Computed values

With r2SCAN+U, we obtain for InTiMoO6 (P42nm, #102) an electron effective mass in the ab plane of 2.5 m0 and an electron m* (∥ c) of 5.7 m0.
With r2SCAN+rVV10, we obtain for C9H8ClN9O6 (P-1) an electron effective mass at 15° from [111] of 3.7 m0, an electron effective mass at 17° from [01−1] of 6.2 m0 and an effective mass of conduction electrons along a direction inclined 24° to the reciprocal lattice vector a* of 33 m0.
Calculations on Ca2GeO4 (P21/c, #14) with DFT-r2SCAN yield an effective mass of conduction electrons along a direction inclined 4° to the reciprocal lattice vector a* of 0.45 m0, an electron m* (∥ b) of 0.46 m0 and an electron effective mass along a direction 4° from [001] of 0.47 m0.
With DFT-r2SCAN, we obtain for Rb2PtBr2F4 (I4/mmm, #139) an electron effective mass in the ab plane of 2.7 m0 and an electron m* (∥ c) of 0.18 m0.
With DFT-r2SCAN, we obtain for La6CmO12 (R-3, #148) an electron effective mass in the ab plane of 3.0 m0 and an electron m* (∥ c) of 4.4 m0.
With r2SCAN+U+rVV10, we obtain for CuMnBr3 (P21/m, #11) an electron effective mass at 4° from [101] of 0.31 m0, an electron m* (∥ b) of 0.36 m0 and an electron effective mass at 16° from [10−1] of 0.41 m0.
With DFT-r2SCAN, we obtain for YNbO2(SeO3)2 (Cmce) an effective electron mass in the a direction of 0.88 m0.
Calculations on BiMg2O2(PO4) (Cmcm, #63) with DFT-r2SCAN yield an electron m* (∥ c) of 0.46 m0, an effective electron mass in the a direction of 0.92 m0 and an electron m* (∥ b) of 30 m0.
Calculations on Cs2USe2Br2 (I4/mmm) with r2SCAN+rVV10 yield an electron effective mass in the ab plane of 1.4 m0.
With r2SCAN+rVV10, we obtain for C8H14N2O5 (Cc, #9) an effective electron mass m*_e (∥ [10−1]) of 3.5 m0, an electron m* (∥ b) of 6.5 m0 and an effective mass of conduction electrons along a direction inclined 26° to the reciprocal lattice vector a* of 22 m0.
Calculations on BaSrCdAs2 (Cmc21, #36) with r2SCAN+rVV10 yield an electron m* (∥ c) of 0.15 m0, an electron m* (∥ b) of 0.17 m0 and an effective electron mass in the a direction of 0.22 m0.
Calculations on Eu5Ru2O12 (C2/m) with DFT-r2SCAN yield an electron effective mass at 9° from [101] of 19 m0 and an electron m* (∥ b) of 29 m0.
Calculations on Na3TlPa2Se6 (C2/m, #12) with r2SCAN+rVV10 yield an electron m* (∥ b) of 4.7 m0, an electron effective mass m_e* at 4° from the (001) normal of 5.1 m0 and an effective electron mass at 4° to the a direction of 25 m0.
With DFT-r2SCAN, we obtain for Ca4Th3PuN8 (R-3m) an electron effective mass in the ab plane of 7.6 m0 and an electron m* (∥ c) of 29 m0.
With DFT-r2SCAN, we obtain for Li2La3AmSb2O12 (P1, #1) an electron effective mass at 7° from [110] of 11 m0 and an electron effective mass at 9° from [1−10] of 13 m0.
Calculations on BiIn2AlSe6 (C2/c) with r2SCAN+rVV10 yield an electron m* (∥ b) of 0.30 m0, an electron effective mass along a direction 2° from [001] of 0.31 m0 and an effective mass of conduction electrons along a direction inclined 2° to the reciprocal lattice vector a* of 3.2 m0.
With r2SCAN+rVV10, we obtain for K2TlInCl4 (P2/m, #10) an electron m* (∥ b) of 0.45 m0, an effective electron mass in the a direction of 0.46 m0 and an effective electron mass along c* of 0.66 m0.
Calculations on Sr3Ni2O6 (R-3c, #167) with r2SCAN+U yield an electron effective mass in the ab plane of 6.7 m0 and an electron m* (∥ c) of 8.0 m0.
With DFT-r2SCAN, we obtain for Dy6SeO12 (R-3, #148) an electron effective mass in the ab plane of 0.90 m0 and an electron m* (∥ c) of 1.4 m0.
With r2SCAN+rVV10, we obtain for C2H8NCl (P21/m) an electron m* (∥ b) of 0.60 m0, an effective electron mass at 28° to the a direction of 0.86 m0 and an effective electron mass m*_e (∥ [101]) of 1.6 m0.
Calculations on CsInBrCl (R3m, #160) with r2SCAN+rVV10 yield an electron effective mass in the ab plane of 0.42 m0 and an electron m* (∥ c) of 0.46 m0.
Calculations on SrCa5O6 (C2/m, #12) with DFT-r2SCAN yield an effective mass of conduction electrons along a direction inclined 35° to the reciprocal lattice vector a* of 0.55 m0, an electron m* (∥ b) of 0.55 m0 and an electron effective mass along a direction 35° from [001] of 0.61 m0.
With r2SCAN+rVV10, we obtain for RaSeCl (Immm, #71) an electron m* (∥ b) of 0.14 m0 and an effective electron mass in the a direction of 4.9 m0.
Calculations on ScMoO4Br (C2/m, #12) with DFT-r2SCAN yield an electron m* (∥ b) of 0.98 m0, an effective electron mass at 3° to the a direction of 1.2 m0 and an electron effective mass m_e* at 3° from the (001) normal of 6.3 m0.
Calculations on Ba2PbTeO6 (C2/m, #12) with DFT-r2SCAN yield an effective mass of conduction electrons along a direction inclined 10° to the reciprocal lattice vector a* of 0.46 m0 and an effective electron mass m*_e (⊥ to that direction) of 0.42 m0.
Calculations on ordered Mg0.4Cd0.6Te0.2S0.8 (I-4m2, #119) with r2SCAN+rVV10 yield an electron effective mass in the ab plane of 0.20 m0 and an electron m* (∥ c) of 0.20 m0.
With r2SCAN+U, we obtain for Li8MnO6 (R-3) an electron effective mass in the ab plane of 3.8 m0 and an electron m* (∥ c) of 3.5 m0.
Calculations on PON9 (P21/c, #14) with r2SCAN+rVV10 yield an effective electron mass at 2° to the a direction of 2.3 m0, an electron m* (∥ b) of 9.1 m0 and an electron effective mass m_e* at 2° from the (001) normal of 11 m0.
With r2SCAN+rVV10, we obtain for ScPSe4 (P-1, #2) an effective electron mass at 18° to the a direction of 0.56 m0, an electron effective mass at 16° from the normal to the ac plane of 0.66 m0 and an electron effective mass m_e* at 14° from the (001) normal of 4.1 m0.
With DFT-r2SCAN, we obtain for YScO2Te (P21/m, #11) an electron effective mass at 12° from [10−1] of 0.47 m0, an electron m* (∥ b) of 1.0 m0 and an electron effective mass at 19° from [101] of 1.1 m0.
Calculations on Nd2O2Te (I4/mmm) with DFT-r2SCAN yield an electron effective mass in the ab plane of 2.5 m0 and an electron m* (∥ c) of 10 m0.
Calculations on RbUBr6 (R-3, #148) with r2SCAN+rVV10 yield an electron effective mass in the ab plane of 9.1 m0 and an electron m* (∥ c) of 4.7 m0.